Within r2SCAN with HSE06 band edges, an O vacancy in Ag2GaBO4 (space group I-4) (remark: further charges may be stable) is found to have a zero-phonon line for hole capture in charge state 0 of 1.09 eV, a Franck–Condon relaxation energy on hole trapping by the 0 charge state of 0.28 eV, an emission peak energy for radiative hole capture in charge state 0 of 0.81 eV and a spectral width of the emission at T = 300 K (h⁺ capture, initial q = 0) of 0.28 eV.
Within r2SCAN+rVV10, C12H26Cl4N2O2Pt (space group P-1) is found to have a single-crystal elastic constant C24 of 1.1 GPa, a single-crystal elastic constant C25 of 0.3 GPa, a single-crystal elastic constant C26 of -0.5 GPa, a single-crystal elastic constant C34 of -0.2 GPa, a single-crystal elastic constant C35 of -0.6 GPa and a single-crystal elastic constant C36 of 0.4 GPa.